Simulation summary

1. film of PtAl (110) [P2$_{1}$3] on zinc sulfide (110) [F-43m]: r2SCAN+rVV10 shortest interatomic distance across the interface 2.26 Å, dipole-induced potential shift at the interface -0.264 eV